First-principles data

At the r²SCAN+rVV10 level, rhombohedral LiPb$_{2}$InI$_{6}$ (space group R3, #146) shows a mean Li Bader volume of 4.3 Å3, a mean Pb Bader volume of 27.1 Å3, a mean In Bader volume of 31.1 Å3 and a mean I Bader volume of 51.4 Å3.